orthorhombic ScVO4 (space group Cmcm), zirconium at the scandium position (Zr_Sc), in the growth that favours it most / r2SCAN with HSE06 band edges (remark: further charges may be stable) / formation energy at the VBM for charge state +1: -2.77 eV / formation energy at the VBM for charge state 0: 0.97 eV
orthorhombic Ti3ZnAl (space group Cmcm) / r²SCAN / elastic stiffness constant C11: 150 GPa / elastic stiffness constant C12: 83.3 GPa / elastic stiffness constant C13: 106 GPa / elastic stiffness constant C22: 164 GPa / elastic stiffness constant C23: 83.2 GPa / elastic stiffness constant C33: 151 GPa
monoclinic KBe2InF8 (space group C2/m) / r²SCAN / volume: 14.3 Å^3/atom
hexagonal close-packed Ir, +3.6% biaxial strain in the (11-20) plane / PBEsol+SOC / lowest Γ-point phonon frequency excluding acoustic modes (imaginary reported as negative): 98.36 1/cm
cubic Y12Co6Pb (space group Im-3) / r²SCAN / Curie temperature TC: 203 K / magnetic ordering temperature in the mean-field approximation: 346 K / Weiss constant θ: 346 K
C7H6ClFN2S (space group P-1) / r2SCAN+rVV10 / effective mass mn* for electrons 10° away from the a axis: 2.2 m0 / electron effective mass at 5° from the b axis: 5.5 m0 / electron effective mass at 6° from the normal to the ab plane: 17 m0
tetragonal MnNi6Ge (space group P4/mmm) / r²SCAN / volume-normalised absorption cross-section of a small spherical particle in water over 400–700 nm: 14 μm²/μm³ / volume-normalised absorption cross-section of a small spherical particle in water over 700–1350 nm: 4.0 μm²/μm³
tetragonal TaMo2B2 (space group P4/mbm) / r²SCAN / K0: 298 GPa
phenacite-type Ge3N4 / r²SCAN / rms displacement of N along one axis at 0 K: 5.3 pm / rms displacement of N along one axis at room temperature: 7.4 pm / rms displacement of Ge along one axis at 0 K: 3.3 pm / rms displacement of Ge along one axis at room temperature: 5.6 pm
La(SeO4)F (space group C2/m) / r²SCAN / phonon cutoff frequency: 993 1/cm / highest Γ-point LO phonon wavenumber: 993 1/cm / average phonon wavenumber: 349 1/cm / Debye temperature from the mean phonon frequency: 669 K / max. phononic bandgap width: 295 1/cm / E_ZPE: 64.8 meV atom⁻¹
trigonal LaCrSnO6 (space group P-31c) / r2SCAN+SOC / m_orb(Cr) for M ∥ c: -0.008 μ_B / Cr orbital moment for magnetization along [1 −1 0]: -0.029 μ_B
monoclinic Ca2Cu3Si (space group Cm) / r²SCAN / elastic stiffness constant C44: 32.9 GPa / elastic stiffness constant C55: 31.6 GPa / elastic stiffness constant C66: 35.2 GPa / elastic stiffness constant C15: -1.7 GPa / elastic stiffness constant C25: 11.3 GPa / elastic stiffness constant C35: -12.9 GPa
Cs3Er2Br9 (space group R-3c) / HSE (remark: 4f levels left out) / theoretical energy gap: 5.26 eV
monoclinic La6NiOs2Br3 (space group C2/m) / r2SCAN+rVV10 / D(EF) with spin-orbit interaction: 0.38 per eV per atom
tetragonal LiMnSb (space group P4/nmm), at 300 K / r²SCAN / phononic part of the thermal conductivity for heat flow along the crystallographic a axis: 7.8 W/mK / phonon thermal conductivity along b: 7.8 W/mK / phonon thermal conductivity parallel to c: 5.1 W/mK
orthorhombic Zr6Au5In (space group Immm) / r²SCAN / theoretical energy gap including spin-orbit interaction: 0.00 eV